Computed values

[hybrid DFT (HSE06)] DySI (space group Pmmn), CB electrons: maximum power factor divided by relaxation time at 300 K = 28 ×10¹⁰ W/(m K² s), maximum power factor divided by relaxation time at 600 K = 62 ×10¹⁰ W/(m K² s), maximum power factor divided by relaxation time at 900 K = 87 ×10¹⁰ W/(m K² s)